Simulation summary

Q: What does DFT (PBEsol) give for monoclinic ordered Mg0.75Zn0.25Se (#8)?
A: The electron effective mass m* is 0.16 m_0.